| formula | space group | case | method | net spin moment [μ_B/atom] |
|---|---|---|---|---|
| AgBi2CuCl8 | P2/c | - | r²SCAN | 0.0 |
| La5Si3O | I4/mcm | - | r²SCAN | 0.1 |
| NaV3O8 | P2_1/m, monoclinic | - | r2SCAN+rVV10 | 0.0 |
| K2MnBr4 | P2_1/m, monoclinic | - | r2SCAN+U+rVV10 | 0.0 |
| RbAuPuS3 | Cmcm | - | r2SCAN+rVV10 | 0.0 |
| NbCoSe2 | P-4m2 | - | vdW-DF-cx | 0.1 |
| LaCo5P3 | Cmcm, orthorhombic | - | r²SCAN | 0.4 |
| FeOBr | P2/c | - | HSE | 0.0 |
| Li2MnTeO6(100) surface | C2, monoclinic | slab thickness = 7.1 Å | r²SCAN | 0.3 |
| LaMnPtGe2 | I-4m2, tetragonal | -1% biaxial strain parallel to (001) | r²SCAN | 0.0 |
| CrSb3(PO4)6 | R3, rhombohedral | - | r2SCAN+U | 0.1 |
| Mn3Fe3Ge2 | P-6m2 | - | r²SCAN | 1.3 |